{"compound": "tetragonal ScCoBN", "space_group": "No. 129", "method": "r2SCAN", "K0 [GPa]": 228}
{"compound": "triclinic MgPdI4", "space_group": "No. 2", "method": "LDA", "enthalpy of formation [eV atom⁻¹]": -0.6}
{"compound": "γ-CuTi-type TiAg", "method": "LAK", "remark": "doubtful", "Fermi-surface average of vF [10⁵ m/s]": 4.626}
{"compound": "alpha-(UO2)2(C2O4)(OH)2·2H2O", "method": "r2SCAN+rVV10", "electric field gradient Vzz at U [×10²¹ V/m²]": 109, "η of the EFG at U": 0.05, "electric field gradient Vzz at C [×10²¹ V/m²]": 4.78, "η of the EFG at C": 0.15}
{"compound": "NaLiSe", "space_group": "Pnma", "method": "r2SCAN + SOC", "valence-band spin splitting Δv [meV]": 0.00, "valence-band spin-splitting strength αv [eV Å]": 0.00, "SOC-induced conduction-band spin splitting [meV]": 0.00, "conduction-band spin-splitting coefficient α [eV Å]": 0.00}
{"compound": "orthorhombic Ca6PtAg", "space_group": "No. 38", "method": "r2SCAN", "remark": "metallic, and in good metals electrons carry most of the heat", "bulk/shear modulus ratio": 2.15, "longitudinal elastic wave velocity (vl) [km s⁻¹]": 3.52, "shear sound velocity [km s⁻¹]": 1.89, "average elastic wave velocity vm [km s⁻¹]": 2.11, "Debye temp. [K]": 197, "lower limit of lattice thermal conductivity [W m⁻¹ K⁻¹]": 0.40}
{"compound": "orthorhombic MgTe2O5", "space_group": "No. 60", "system": "free holes", "method": "r2SCAN + SOC", "Seebeck coefficient S at T = 600 K and doping concentration 1e+18 cm⁻³ [μV K⁻¹]": 559, "Seebeck coefficient S at T = 600 K and doping concentration 1e+19 cm⁻³ [μV K⁻¹]": 362, "Seebeck coefficient S at T = 600 K and doping concentration 1e+20 cm⁻³ [μV K⁻¹]": 176, "Seebeck coefficient S at T = 600 K and doping concentration 1e+21 cm⁻³ [μV K⁻¹]": 51}
{"compound": "cubic Cs2RbCrH6", "space_group": "No. 225", "method": "r2SCAN", "calculated energy band gap [eV]": 3.3}
{"compound": "FeTiF6", "space_group": "P-1", "method": "r2SCAN+U", "net spin moment [μ_B/atom]": 0.0}
{"compound": "triclinic UP2O7", "space_group": "No. 1", "method": "r2SCAN+U", "net spin moment [μ_B/atom]": 0.2}
{"compound": "orthorhombic Y2RuPdZn", "space_group": "No. 44", "system": "keeping the Y2RuNiZn lattice", "method": "PBEsol", "DOS within ~0.2 eV of EF [states/eV per atom]": 0.577}
{"compound": "rhombohedral In3Te2", "space_group": "No. 166", "method": "r2SCAN", "calculated density [g/cc]": 5.33, "formation energy with respect to competing phases [meV per atom]": 178, "cohesive energy Ec [eV atom⁻¹]": 2.55, "DOS at the Fermi level [per eV per atom]": 0.28}
{"compound": "rhombohedral Ba2NiRuO6", "space_group": "No. 166", "method": "r2SCAN+U", "atomic volume [Å3/atom]": 13}
{"compound": "SrSn4S5", "space_group": "I4/m", "method": "r2SCAN+rVV10", "calculated density [g/cc]": 4.81, "formation energy with respect to competing phases [meV per atom]": 90, "cohesive energy Ec [eV atom⁻¹]": 3.95}
{"compound": "orthorhombic Mg5Pd6P", "space_group": "No. 65", "method": "r2SCAN", "average QTAIM atomic volume of Mg [Å³]": 5.5, "average QTAIM atomic volume of Pd [Å³]": 23.5, "average QTAIM atomic volume of P [Å³]": 15.8}
{"compound": "pyrochlore terbium ruthenate", "method": "r2SCAN", "remark": "without LO-TO splitting", "highest-frequency Γ mode without LO–TO splitting [cm^-1]": 691}
{"compound": "monoclinic Ag2CdGeTe4", "space_group": "No. 7", "system": "temperature: 600, bands: hse06, carriers: holes, doping: 19", "method": "AMSET without the carriers' screening of phonons (r2SCAN's bands fitted to HSE06's, with spin-orbit coupling)", "μh (AMSET, 600 K) [cm²/(V s)]": 38, "second-best-axis μp at 600 K computed with AMSET [cm²/(V s)]": 39, "fraction of hole scattering due to polar phonons in the pure crystal at 600 K [%]": 90, "hole POP scattering rate at 600 K (undoped crystal) [per ps]": 65.2, "AMSET-calculated mobility at 600 K for a hole concentration of 10¹⁹ cm⁻³ [cm²/(V s)]": 31, "electrical conductivity σ computed with AMSET for 10¹⁹ cm⁻³ hole doping at 600 K [S/cm]": 50}
{"compound": "ZnNi4O5", "space_group": "C2/m", "method": "r2SCAN+U", "calculated density [g/cc]": 6.81, "formation energy with respect to competing phases [meV per atom]": 25}
{"compound": "LiNbO3-type ZnTiO3", "space_group": "R3c", "method": "r2SCAN", "one-dimensional rms displacement of Zn atoms at 0 K [Å]": 0.043, "one-dimensional rms displacement of Ti atoms at 0 K [Å]": 0.038, "one-dimensional rms displacement of O atoms at 0 K [Å]": 0.055}
{"compound": "orthorhombic Sb4Se3S3", "space_group": "No. 26", "system": "Ni atom occupying a Sb lattice site, Wyck. 2b, frac. coords. 0.5 0.42 0.94", "method": "r2SCAN+rVV10 with HSE06 band edges", "zero-phonon line energy E_ZPL for capture of an electron by the defect with charge +1 [eV]": 0.85, "structural relaxation energy after a defect of charge +1 captures an electron [eV]": 0.88, "average phonon energy ⟨ħω⟩ for electron trapping at a defect of charge +1 [meV]": 16, "Huang–Rhys factor S (lower bound, electron capture, q = +1)": 54.5, "classical energy barrier to non-radiative electron capture by the defect in charge state +1 [eV]": 0.00}
{"compound": "rhombohedral K2BiGaI6", "space_group": "No. 146", "method": "r2SCAN+rVV10", "distance between the nearest bismuth and iodine atoms [Å]": 3.07, "distance between the nearest gallium and iodine atoms [Å]": 3.11, "distance between the nearest potassium and iodine atoms [Å]": 3.50}
{"compound": "monoclinic TiRh4Pt4", "space_group": "No. 8", "method": "r2SCAN", "D(EF) with spin-orbit interaction [per eV per atom]": 1.01, "SOC-corrected cohesive energy [eV atom⁻¹]": 5.53}
{"compound": "monoclinic Sc2GeTe4", "space_group": "No. 12", "system": "free holes", "method": "HSE06 + SOC", "Seebeck coefficient S at T = 600 K and doping concentration 1e+18 cm⁻³ [μV K⁻¹]": 540, "Seebeck coefficient S at T = 600 K and doping concentration 1e+19 cm⁻³ [μV K⁻¹]": 364, "Seebeck coefficient S at T = 600 K and doping concentration 1e+20 cm⁻³ [μV K⁻¹]": 187, "Seebeck coefficient S at T = 600 K and doping concentration 1e+21 cm⁻³ [μV K⁻¹]": 74}
{"compound": "CsUPo2", "space_group": "P63/mmc", "method": "r2SCAN+rVV10 shifted to the HSE06 gap", "long-wavelength refractive index": 2.64, "high-frequency dielectric constant": 6.98, "real refractive index (589 nm)": 2.38, "birefringence Δn at long wavelengths": 0.279, "optical birefringence at 589 nm": 0.146, "direct absorption edge (α = 1 μm⁻¹) [eV]": 1.24}
{"compound": "hexagonal BeO (beryllium oxide)", "space_group": "No. 176", "method": "TPSS", "remark": "doubtful: it includes the strain energy of another functional's geometry", "relative energy E_rel (reference: P42/mnm structure) [meV per atom]": 51.12}
{"compound": "hexagonal Hf2CuSi3", "space_group": "No. 194", "method": "r2SCAN", "net spin moment [μ_B/atom]": 0.0}
{"compound": "LaCuSi", "space_group": "P63/mmc", "method": "PET-OMat-S (machine-learned potential)", "softest optical mode frequency at q = 0 (negative if unstable) [cm^-1]": 80.89}
{"compound": "Mg2Fe3As", "space_group": "R-3m", "method": "r2SCAN", "density of states at the Fermi level [per eV per atom]": 0.79}
{"compound": "alpha-tin monosulfide", "system": "S vacancy, in the growth regime where the defect forms most readily", "method": "r2SCAN+rVV10 with HSE06 band edges", "remark": "further charges may be stable", "formation energy (EF = Eg/2) [eV]": 1.49}
{"compound": "orthorhombic MnFe14Ir", "space_group": "No. 65", "method": "r2SCAN", "D(EF) with spin-orbit interaction [per eV per atom]": 0.62, "SOC-corrected cohesive energy [eV atom⁻¹]": 4.65}
{"compound": "hexagonal ErNi6Si4", "space_group": "No. 187", "method": "r2SCAN", "rigidity modulus [GPa]": 80, "modulus of elasticity in tension [GPa]": 211}
{"compound": "karrooite (MgTi2O5)", "space_group": "Cmcm", "system": "electrons", "method": "HSE06 + SOC", "maximum S²σ/τ at 300 K [×10¹⁰ W/(m K² s)]": 13, "maximum S²σ/τ at 600 K [×10¹⁰ W/(m K² s)]": 25, "maximum S²σ/τ at 900 K [×10¹⁰ W/(m K² s)]": 35}